Computed values

[r2SCAN+rVV10] CsNiPaS₃ in #11: Ni magnetic moment = -0.22 μ_B, Pa magnetic moment = 0.23 μ_B
[r2SCAN+U] KCu₂SnF₈ in #2: Cu magnetic moment = 0.41 μ_B